Simulation summary

## K₂AuSbCl₆ in P1, triclinic
r2SCAN+rVV10 results
theoretical minimum direct band gap: 3.30 eV
theoretical fundamental gap including spin–orbit effects: 3.00 eV

## LiCr₂AsO₆ in R3, rhombohedral
r2SCAN+U results
per-atom electron population of the occupied Cr(3d) states: 4.1
mean energy of the filled chromium 3d states measured from the valence band edge: -2.22 eV
per-atom electron population of the occupied As(4s) states: 0.7
mean energy of the filled arsenic 4s states measured from the valence band edge: -9.98 eV
per-atom electron population of the occupied As(4p) states: 1.1
mean energy of the filled arsenic 4p states measured from the valence band edge: -6.31 eV

## BaIrZnGa2 in P4/mmm
DFT (r2SCAN) results
volume: 23 Å³ per atom

## Y₂CoSn₄ in Amm2, orthorhombic
DFT (r2SCAN) results
maximum ρλ over the transport axes: 48.3 ×10⁻¹⁶ Ω m²